Task: estimate the HSE06 result for cubic MoRuGe (space group F4̄3m, No. 216).
Answer: computed lowest direct bandgap 0.82 eV

Q: What does r2SCAN+rVV10 give for Zn2AuGaTe4 (space group P-42c)?
A: The enthalpy of formation is -0.36 eV/atom.

Task: estimate the r2SCAN result for hexagonal TcBe₃ (space group P6₃/mmc, No. 194).
Answer: average volume per atom 9.5 Å^3/atom

Q: What does HSE06@PBE give for cubic K₃BrO (space group Pm3̄m, No. 221)?
A: The computed direct band gap is 2.437 eV.

Q: What does r2SCAN give for hexagonal ThCo₃Zn₂ (space group P6/mmm, No. 191)?
A: The enthalpy of formation is -0.12 eV/atom.

Task: estimate the vdW-DF-cx result for orthorhombic TaO₂I (space group Cmcm, No. 63).
Answer: net spin moment 0.00 μB/atom

Q: What does r2SCAN give for orthorhombic RbLiBeF₄ (space group Pna2₁, No. 33)?
A: The net spin moment is 0.00 μB/atom.

Task: estimate the r2SCAN result for orthorhombic CoFeO₃ (space group Pna2₁, No. 33).
Answer: net spin moment 0.00 μB/atom

Task: estimate the r2SCAN result for NaLiMn3As3 (space group R3m).
Answer: average volume per atom 20.3 Å^3/atom

Q: What does LDA give for ScAlN2 (space group P-4m2) (remark: doubtful: it includes the strain energy of another functional's geometry)?
A: The enthalpy of formation is -1.77 eV/atom.

Q: What does LDA give for hcp Hf (space group P6₃/mmc, No. 194) (pressurized to 3 GPa) (remark: without LO-TO splitting)?
A: The maximum zone-center phonon frequency (no LO-TO splitting) is 121 1/cm.

Q: What does r2SCAN, static, by perturbation theory give for rhombohedral Li₂MoO₃(TeO₃) (space group R3, No. 146)?
A: The d_powder(ω = 0) is 8.45 pm/V and the static SHG coefficient d for parallel polarizations in the optimal direction is 12.61 pm/V.